{"formula": "ferroelectric orthorhombic hafnium dioxide", "case": "(La_{Hf}–Sc_{Hf}) defect complex", "xc": "DFT-r2SCAN", "remark": "the host may rearrange around La_Hf–Sc_Hf(+1); the host may rearrange around La_Hf–Sc_Hf(0)", "(1+/0) CTL above the VBM [eV]": -0.06}